First-principles data

Li₄Ba₃SrP₄ (P3̄m1), (101̄3) facet
functional: r2SCAN meta-GGA
surface formation energy: 0.7 J m-2

GaAlN₂ (P4/mmm), +3% [100] uniaxial strain
functional: HSE06 hybrid DFT
calculated lowest direct band-gap energy E_dir: 3.047 eV